Computed values

Sc3Ni4Ge2Si2 in Immm, No. 71 by DFT (PBE) => total magnetic moment 0.00 μB per formula unit
RbFeBr3 in Pm-3m, No. 221 by hybrid DFT (HSE06) => net magnetic moment 0.00 μB per formula unit
Mn3Co5 in Pmm2, No. 25 by DFT (PBEsol) (remark: doubtful; another spin order may be lower) => net magnetic moment 4.10 μB per formula unit
MnCoZrSi2 in I-4m2, No. 119 by HSE12s => net moment 4.86 μB/formula unit
Cu5(NH3)4(CN)6 in P21/c by r2SCAN+rVV10 => M_tot 0.00 μB per formula unit
CsCa3O in Cmcm, No. 63 by DFT (r2SCAN) (remark: the magnetic order is undecided) => net moment per formula unit 0.00 μB
NiFe in R-3m by MS2 => magnetic moment 3.37 μB/formula unit
Bi2S6O21 in P-1, No. 2 by r2SCANh => total spin moment 0.00 μB/formula unit